Calculated properties

## Ba4Hf7O24PtRa4 in #164
DFT (r2SCAN) results
volume of the unit cell (40 atoms): 603.2 Å³

## TaW3 in #65
PET-MAD-S 1.6 (machine-learned potential) results
cell volume V (Z = 2): 131.1 Å³
volume per atom: 16.39 Å³

## Fe2GeSiTb3 in #57
DFT (PBE) results
volume of the conventional unit cell: 552.4 Å³
number of formula units Z: 4

## Al2N7Sc2Y3 in #139
DFT (r2SCAN) results
cell volume (Z = 2): 343.7 Å³

## BaY3Si2 in Imm2
DFT (r2SCAN) results
unit-cell volume: 1615 Å³
number of formula units Z: 8

## Al3Ga2O8 in #12
hybrid DFT (HSE06) results
unit cell volume (Z = 2): 252.6 Å³

## Cs2Hg3I8 in #8
DFT (PBEsol) results
unit cell volume: 1160 Å³
number of atoms in the cell: 26

## CSi9 in #160
vdW-DF3-opt1 results
cell volume V (hexagonal axes, Z = 3): 548.4 Å³

## PdIn36Te17Se18 in P3m1
r2SCAN+rVV10 results
cell volume (Z = 1): 2296 Å³

## InO3Y in #33
MACE-MPA-0 (machine-learned potential) results
cell volume V: 270.2 Å³
number of atoms in the cell: 20

## CaSe2 in #139
MACE-MPA-0 (machine-learned potential) results
volume of the unit cell (Z = 2): 176.1 Å³

## AlMg2Sc3 in #164
DFT (r2SCAN) results
cell volume V: 129.8 Å³
number of formula units Z: 1

## BBaS4Y in #12
DFT (r2SCAN) results
cell volume V (28 atoms): 651.4 Å³

## Al2GeSSe3Sn in #8
PET-MAD-S 1.6 (machine-learned potential) results
unit cell volume: 392.0 Å³
number of formula units Z: 2
volume per atom: 24.50 Å³

## SiTa2 in #140
PET-OMat-S (machine-learned potential) results
volume of the conventional unit cell (Z = 4): 194.3 Å³

## MgTe4Zr2 in #2
DFT (r2SCAN) results
cell volume V: 398.0 Å³
number of atoms in the cell: 14